Simulation summary

With r2SCAN+rVV10 with HSE06 band edges, we obtain for a Li atom occupying a Mg lattice site (Li_Mg) in tetragonal ordered Mg0.75Cd0.25Te (space group No. 115) (2f position, fractional coordinates 0.5, 0.5, 0.25) (remark: further charges may be stable) a PL FWHM (300 K, electron capture, initial charge 0) of 0.37 eV.
With r2SCAN with HSE06 band edges, we obtain for a Cl atom occupying an O lattice site (Cl_O) in scheelite-type BaMoO4 an emission FWHM at 300 K for hole capture in charge state 0 of 0.64 eV.